Calculated properties

With r2SCAN meta-GGA, we obtain for tetragonal Ba2 O4 Ti1(001) [I4/mmm, No. 139] (slab thickness = 20.2 Å) a theoretical bandgap of 2.17 eV. With HSE06 hybrid DFT, we obtain for tetragonal Hf1 Na6 O5 [I4mm, No. 107] a theoretical bandgap of 4.00 eV. With r2SCAN meta-GGA, we obtain for Cu4Mn7O16 [C2/m] a theoretical bandgap of 0.09 eV. In experiments on MgTl (Pm-3m), the band gap is 0 eV (a metal, no gap). With DFT (PBEsol), we obtain for B2 MgTl [Pm-3m, No. 221] a theoretical bandgap of 0.00 eV. With HSE06 hybrid DFT, we obtain for orthorhombic K1 Rb1 Se3 [Cmc21, No. 36] a theoretical bandgap of 1.48 eV. Calculations on trigonal S3 Te1 W2 [P3m1, No. 156] (-1% axial strain in the [1-100] direction) with PBE0@PBE yield a theoretical bandgap of 1.80 eV. Calculations on cubic Cu4 Pd1 Ti1 [F-43m, No. 216] with r2SCAN meta-GGA yield a theoretical bandgap of 0.00 eV. Calculations on tetragonal Ba2 Ir1 N2 Rh1 [I4/mmm, No. 139] with HSE06 hybrid DFT yield a theoretical bandgap of 0.06 eV. With WC, we obtain for the (110) surface of zinc-blende SnC [F-43m] (3.6 Å film, hydrogen-capped) a theoretical bandgap of 3.08 eV. In the lab, CsF (NaCl structure, Fm-3m) shows a band gap of 9.8 eV. With r²SCAN0, we obtain for CsCl-type CsF a theoretical bandgap of 9.20 eV. When Li3Sb (Fm-3m) is measured, the band gap is 1.25 eV (β). Calculations on cubic Li3Sb with GW (G₀W₀@PBE) yield a theoretical bandgap of 1.37 eV. With HSE06 hybrid DFT, we obtain for cubic Ca1 Cs1 F6 Lu1 [F-43m, No. 216] a theoretical bandgap of 9.15 eV.